First-principles data

Formula & Space group & System & Theory & Remark & Result \\
\hline
rhombohedral CaFeSb$_2$O$_6$ & R3, no. 146 & using the CaFeBi$_2$O$_6$ cell parameters & HSE & - & largest on-site spin moment 3.704 μB; median energy of optical transitions 7.698 eV \\
monoclinic MnSbS$_2$Br & C2/m, no. 12 & - & DFT-LDA & - & largest on-site spin moment 4.648 μB \\
cubic Cs$_6$OTe$_2$ & Fm$\bar{3}$m, no. 225 & As$_{Te}$, 12.5% As doping & BEEF-vdW & doubtful: differences from other cells or methods may come from unequal k-meshes, smearings or other settings & largest on-site spin moment 0.319 μB \\
rhombohedral ScNi$_2$AsO$_6$ & R3, no. 146 & - & DFT-LDA & - & largest on-site spin moment 1.349 μB \\
rhombohedral CsCrTe$_2$(11$\bar{2}$0) surface & R$\bar{3}$m, no. 166 & film 4.1 angstroms in thickness & r²SCAN & - & largest on-site spin moment 3.413 μB \\
K2BaIrO4 & I-4m2 & +2% biaxial strain in the (001) plane, other dimensions held & HSE & - & largest on-site spin moment 1.740 μB; total energy per atom referenced to zero strain 7.179 meV per atom; average of the two in-plane principal stresses (tension taken as positive) 3.457 GPa \\
monoclinic SrCuCrS$_3$ & P2$_1$/m, no. 11 & - & r²SCAN & - & largest on-site spin moment 2.905 μB \\
rhombohedral CrGaF$_6$ & R$\bar{3}$, no. 148 & - & mBJ & - & largest on-site spin moment 2.754 μB \\
Mn5SeTe4 & I-4m2 & spins ferromagnetic & r²SCAN & - & largest on-site spin moment 4.636 μB \\
hexagonal LaHCl$_2$ & P6$_3$/mmc, no. 194 & neutral V$_{La}$, 32-atom simulation cell & MVS & doubtful: differences from other cells or methods may come from unequal k-meshes, smearings or other settings & largest on-site spin moment 0.265 μB \\
orthorhombic Na$_3$PuO$_4$ & Fmmm, no. 69 & (001)-plane biaxial strain: +2.4% & HSE & - & largest on-site spin moment 3.478 μB \\
rhombohedral In$_5$Ga$_3$P$_4$As$_4$ & R3m, no. 160 & neutral V$_{P}$ (site 1 of 4), 48-atom simulation cell & r²SCAN & - & largest on-site spin moment 0.089 μB \\